Compound, Space group, System, Method, Lowest optical-branch frequency at the BZ center (negative for an imaginary mode) [1/cm], Directionally averaged linear coefficient of thermal expansion (CTE) at 300 K [×10⁻⁶ K⁻¹], Grüneisen γ(300 K), Constant-pressure heat capacity at 300 K [J/(mol K)], 298.15 K entropy [J/(mol K)]
PtPd, "Pmmn, #59", -, PET-OMAD-S (machine-learned potential), 90.69, 11.47, 3.011, 49.44, 75.00
MgAgAs-type LuNiSb, -, under 2 GPa pressure, DFT (PBEsol), 166.2, 9.434, 1.615, 72.36, 104.94